Crystal; Symmetry; System; Method; Result
layered perovskite strontium orthotitanate; -; inner-shell 2p3/2 electrons of Ti atoms; HSE06; core-electron binding energy (CEBE) measured from the VB top 455.27 eV
alpha-boron suboxide; -; inner-shell 1s electrons of B atoms, reference: ZrB2, in space group 191; r2SCAN; "core-electron binding energy (CEBE) measured from the VB top 187.56 eV; core-level shift -0.34 eV; initial-state term of the binding energy shift ΔE_B -1.42 eV; screening contribution to ΔE_B 1.08 eV"
BeP2 (beryllium diphosphide); C2/c, #15; inner-shell 2p electrons of P atoms, reference: CoP, in space group 62; r2SCAN; "core-electron binding energy (CEBE) measured from the VB top 128.84 eV; core-level shift -0.66 eV; initial-state term of the binding energy shift ΔE_B -1.37 eV; screening contribution to ΔE_B 0.72 eV"
In2WO4; P-3m1; O 1s core level, reference: IrO2, in space group 136; r2SCAN; "core-electron binding energy (CEBE) measured from the VB top 529.70 eV; core-level shift -0.30 eV; initial-state term of the binding energy shift ΔE_B -1.40 eV; screening contribution to ΔE_B 1.10 eV"